Simulation summary

Formula & Space group & Theory & Volume of the conventional unit cell [Å³] & Number of atoms in the cell \\
\hline
Cu4Mn2SnPtS8 & Amm2 & PBEsol & 591.7 & 32 \\